Computed values

formula  symmetry  functional  cell volume V [Å³]  number of formula units Z
barium tungstate (BaWO4)  I41/amd  HSE06 hybrid DFT  465.1  4